Computed values

Within r²SCAN, trigonal Ba3ZrAl2O9 (space group P-3m1, no. 164) is found to have a cell volume of 193.5 Å³, a number of formula units Z of 1 and a volume per atom of 12.90 Å³.